crystal & symmetry & theory & result \\
\hline
CaTiRh & P4/nmm & r2SCAN & energy above hull 37 meV/atom; cohesive energy 4.58 eV/atom; states at Fermi level 1.20 per eV per atom; unenhanced Sommerfeld coefficient 8.49 mJ/(mol K²); density 4.74 g/cm³ \\
BaPt2SnSb & P2_1/m & r2SCAN & energy above hull 3 meV/atom; cohesive energy 4.74 eV/atom; states at Fermi level 0.45 per eV per atom; unenhanced Sommerfeld coefficient 5.35 mJ/(mol K²); density 10.55 g/cm³; formation energy with spin-orbit coupling -0.866 eV/atom \\
Ir6Sn2B & Fm-3m & r2SCAN & energy above hull 56 meV/atom; cohesive energy 6.30 eV/atom; states at Fermi level 0.30 per eV per atom; unenhanced Sommerfeld coefficient 6.30 mJ/(mol K²); density 17.67 g/cm³; formation energy with spin-orbit coupling -0.097 eV/atom \\
Pd2Te3 & P-3m1 & r2SCAN+rVV10 & energy above hull 13 meV/atom; cohesive energy 3.63 eV/atom; states at Fermi level 0.51 per eV per atom; unenhanced Sommerfeld coefficient 6.00 mJ/(mol K²); density 8.52 g/cm³; formation energy with spin-orbit coupling -0.338 eV/atom \\
Ca2Rh2In & Immm & r2SCAN & energy above hull 0.0 meV/atom; cohesive energy 4.06 eV/atom; states at Fermi level 0.34 per eV per atom; unenhanced Sommerfeld coefficient 4.00 mJ/(mol K²); density 6.07 g/cm³ \\
Ti7NiC5 & Cmcm & r2SCAN & energy above hull 23 meV/atom; cohesive energy 6.68 eV/atom; states at Fermi level 0.28 per eV per atom; unenhanced Sommerfeld coefficient 8.6 mJ/(mol K²); density 5.11 g/cm³ \\
Sc6Pd5Al & Cmmm & r2SCAN & energy above hull 16 meV/atom; cohesive energy 4.85 eV/atom; states at Fermi level 0.64 per eV per atom; unenhanced Sommerfeld coefficient 18.1 mJ/(mol K²); density 6.30 g/cm³ \\
LaAu3Ga2 & C2/m & r2SCAN & energy above hull 12 meV/atom; cohesive energy 3.96 eV/atom; states at Fermi level 0.43 per eV per atom; unenhanced Sommerfeld coefficient 6.06 mJ/(mol K²); density 11.77 g/cm³; formation energy with spin-orbit coupling -0.662 eV/atom \\
NiAu5 & Cmmm & r2SCAN & energy above hull 66 meV/atom; cohesive energy 3.56 eV/atom; states at Fermi level 0.43 per eV per atom; unenhanced Sommerfeld coefficient 6.06 mJ/(mol K²); density 17.61 g/cm³; formation energy with spin-orbit coupling 0.054 eV/atom \\
CsNp2F8 & C2/m & r2SCAN & energy above hull 0.0 meV/atom; cohesive energy 5.44 eV/atom; states at Fermi level 0.80 per eV per atom; unenhanced Sommerfeld coefficient 20.7 mJ/(mol K²); density 6.91 g/cm³; formation energy with spin-orbit coupling -3.921 eV/atom \\
Fe2Rh3Pd2 & Cmmm & r2SCAN & energy above hull 108 meV/atom; cohesive energy 4.88 eV/atom; states at Fermi level 0.93 per eV per atom; unenhanced Sommerfeld coefficient 15.33 mJ/(mol K²); density 10.73 g/cm³ \\
Li4NiRhO6 & C2 & r2SCAN+U & energy above hull 5 meV/atom; states at Fermi level 0.07 per eV per atom; unenhanced Sommerfeld coefficient 1.9 mJ/(mol K²); density 4.68 g/cm³ \\
TaV3Se8 & P-6m2 & r2SCAN+rVV10 & energy above hull 29 meV/atom; cohesive energy 4.60 eV/atom; states at Fermi level 0.15 per eV per atom; unenhanced Sommerfeld coefficient 4.2 mJ/(mol K²); density 6.37 g/cm³; formation energy with spin-orbit coupling -0.866 eV/atom \\
alpha-LuAlB4 & - & r2SCAN & energy above hull 0.0 meV/atom; cohesive energy 5.99 eV/atom; states at Fermi level 0.12 per eV per atom; unenhanced Sommerfeld coefficient 1.74 mJ/(mol K²); density 6.95 g/cm³ \\
Na5U2Cl12 & P-1 & r2SCAN+U & energy above hull 13 meV/atom; states at Fermi level 0.57 per eV per atom; unenhanced Sommerfeld coefficient 25.5 mJ/(mol K²); density 3.55 g/cm³; states at Fermi level with spin-orbit coupling 0.57 per eV per atom \\
Mg2FePtO6 & R3 & r2SCAN+U & energy above hull 59 meV/atom; states at Fermi level 0.36 per eV per atom; unenhanced Sommerfeld coefficient 8.6 mJ/(mol K²); density 6.28 g/cm³; formation energy with spin-orbit coupling -1.847 eV/atom \\
Sr2Ag12Ga5 & R-3m & r2SCAN & energy above hull 52 meV/atom; cohesive energy 2.90 eV/atom; states at Fermi level 0.26 per eV per atom; unenhanced Sommerfeld coefficient 11.8 mJ/(mol K²); density 8.20 g/cm³ \\
Zr6Co5Ru & Cmmm & r2SCAN & energy above hull 7 meV/atom; cohesive energy 5.72 eV/atom; states at Fermi level 0.54 per eV per atom; unenhanced Sommerfeld coefficient 15.4 mJ/(mol K²); density 7.82 g/cm³ \\
Ba6Pd2AgAu & R3 & r2SCAN & energy above hull 48 meV/atom; cohesive energy 3.11 eV/atom; states at Fermi level 0.49 per eV per atom; unenhanced Sommerfeld coefficient 11.5 mJ/(mol K²); density 5.21 g/cm³; formation energy with spin-orbit coupling -0.430 eV/atom \\
MgAg7In2Sn2 & I4/mmm & r2SCAN & energy above hull 123 meV/atom; cohesive energy 2.71 eV/atom; states at Fermi level 0.34 per eV per atom; unenhanced Sommerfeld coefficient 9.5 mJ/(mol K²); density 8.32 g/cm³; formation energy with spin-orbit coupling 0.048 eV/atom \\
Mn2Pd5Pt2 & P-1 & r2SCAN & energy above hull 30 meV/atom; cohesive energy 4.60 eV/atom; states at Fermi level 0.81 per eV per atom; unenhanced Sommerfeld coefficient 17.10 mJ/(mol K²); density 12.77 g/cm³; formation energy with spin-orbit coupling -0.337 eV/atom \\
MgHf2Au2 & P4/mbm & r2SCAN & energy above hull 59 meV/atom; cohesive energy 4.72 eV/atom; states at Fermi level 0.51 per eV per atom; unenhanced Sommerfeld coefficient 6.05 mJ/(mol K²); density 12.85 g/cm³; formation energy with spin-orbit coupling -0.514 eV/atom \\
Zr5ZnAs3 & P6_3/mcm & r2SCAN & energy above hull 83 meV/atom; cohesive energy 5.26 eV/atom; states at Fermi level 0.39 per eV per atom; unenhanced Sommerfeld coefficient 8.28 mJ/(mol K²); density 7.45 g/cm³ \\
Ca2AlSn & P21/m & r2SCAN & energy above hull 63 meV/atom; cohesive energy 3.30 eV/atom; states at Fermi level 0.39 per eV per atom; unenhanced Sommerfeld coefficient 3.68 mJ/(mol K²); density 3.19 g/cm³; formation energy with spin-orbit coupling -0.549 eV/atom \\
ScHfPt2 & Cmcm & r2SCAN & energy above hull 33 meV/atom; cohesive energy 6.68 eV/atom; states at Fermi level 0.50 per eV per atom; unenhanced Sommerfeld coefficient 4.68 mJ/(mol K²); density 14.04 g/cm³; formation energy with spin-orbit coupling -1.225 eV/atom \\
V2Fe3Pt4 & C2/m & r2SCAN & energy above hull 41 meV/atom; cohesive energy 5.57 eV/atom; states at Fermi level 0.51 per eV per atom; unenhanced Sommerfeld coefficient 10.89 mJ/(mol K²); density 13.89 g/cm³; formation energy with spin-orbit coupling -0.442 eV/atom \\
Y2Zn2Te & P-6m2 & r2SCAN & energy above hull 0.0 meV/atom; cohesive energy 3.59 eV/atom; states at Fermi level 0.58 per eV per atom; unenhanced Sommerfeld coefficient 6.80 mJ/(mol K²); density 5.94 g/cm³; formation energy with spin-orbit coupling -0.899 eV/atom \\
SrIrPdGa2 & P4/nmm & r2SCAN & energy above hull 19 meV/atom; cohesive energy 4.44 eV/atom; states at Fermi level 0.49 per eV per atom; unenhanced Sommerfeld coefficient 5.75 mJ/(mol K²); density 9.00 g/cm³; formation energy with spin-orbit coupling -0.689 eV/atom \\
Au6Zn12Sn & R-3m & r2SCAN & energy above hull 69 meV/atom; cohesive energy 2.30 eV/atom; states at Fermi level 0.26 per eV per atom; unenhanced Sommerfeld coefficient 11.6 mJ/(mol K²); density 10.52 g/cm³; formation energy with spin-orbit coupling -0.131 eV/atom \\
Y4NiAg & F-43m & r2SCAN & energy above hull 0.0 meV/atom; cohesive energy 4.25 eV/atom; states at Fermi level 0.82 per eV per atom; unenhanced Sommerfeld coefficient 11.64 mJ/(mol K²); density 5.78 g/cm³ \\
Sr4NiFe3O12 & Im-3m & r2SCAN+U & energy above hull 23 meV/atom; states at Fermi level 0.22 per eV per atom; unenhanced Sommerfeld coefficient 10.6 mJ/(mol K²); density 5.66 g/cm³ \\
Pd2CuAgAu4 & P4/mmm & r2SCAN & energy above hull 14 meV/atom; cohesive energy 3.69 eV/atom; states at Fermi level 0.31 per eV per atom; unenhanced Sommerfeld coefficient 5.84 mJ/(mol K²); density 15.12 g/cm³; formation energy with spin-orbit coupling -0.111 eV/atom \\